Calculated properties

Within r2SCAN+U, knebelite (MnFeSiO4) is found to have a MFP above which phonons contribute half of κL at 300 K from the Boltzmann transport equation with r²SCAN+U of 16.1 nm and a four-phonon scattering fraction for heat-carrying modes at 300 K from the Boltzmann transport equation with r2SCAN+U of 10.4 %. Within r2SCAN+U, Ni4Ta2O9 in P-3c1 is found to have a MFP above which phonons contribute half of κL at 300 K from the Boltzmann transport equation with r²SCAN+U of 83.5 nm, a four-phonon scattering fraction for heat-carrying modes at 300 K from the Boltzmann transport equation with r2SCAN+U of 4.7 % and an enhancement of lattice thermal conductivity by isotopic purification at 300 K (r2SCAN+U) of 0.92 %.